First-principles data

DFT (r2SCAN) run on Cu2LaSi2 [I4/mmm, tetragonal] finished: Tc with μ* = 0.10 = 0.00 K, Tc with μ* = 0.16 = 0.00 K